DFT results

| compound | symmetry | system | functional | remark | result |
|---|---|---|---|---|---|
| Hf–O glass (33.3 at.% Hf and 66.7 at.% O) | - | La substituting for Hf, average over sites | HSE06 hybrid DFT | this method failed its lab check; a learned potential made the glass; the carrier often lies away from the defect | acceptor ionization energy (0/-1) 1.10 eV; (0/-1) thermodynamic transition level below the conduction band edge 4.52 eV |
| B6Ba7O18Zr | #148 | Ba antisite on the Zr site | r²SCAN with HSE06 band edges | further charges may be stable | (-1/-2) thermodynamic transition level above the valence band edge 1.79 eV; (-1/-2) thermodynamic transition level below the conduction band edge 3.95 eV |